First-principles data

| compound | space group | theory | result |
|---|---|---|---|
| Ag4TeSe | P4mm | SCAN+rVV10 | volume of the conventional unit cell 150.4 Å³; number of formula units Z 1 |
| B1 ScAs | - | r²SCAN | volume of the conventional unit cell (Z = 4) 164.9 Å³ |
| ordered InBr0.75Cl0.25 | Cm | HSE | volume of the conventional unit cell (16 atoms) 534.7 Å³ |
| ordered Ba1.5Sr0.5HfSe0.5S3.5 | P1 | GGA-PBEsol | volume of the conventional unit cell (14 atoms) 413.7 Å³ |
| In3Ga2N5 | C2/m | PET-MAD-S 1.6 (machine-learned potential) | volume of the conventional unit cell 227.2 Å³; number of formula units Z 2 |
| Na2ZnAc2S5 | P3m1 | r2SCAN+rVV10 | volume of the conventional unit cell 256.5 Å³; number of formula units Z 1; volume per atom 25.65 Å³ |
| LiAs3O8 | C2/m | AM05 | volume of the conventional unit cell (Z = 2) 285.7 Å³; volume per atom 11.91 Å³ |
| In5Sn | R32 | GGA-PBEsol | volume of the conventional unit cell (hexagonal axes) 465.1 Å³; number of atoms in the cell 18 |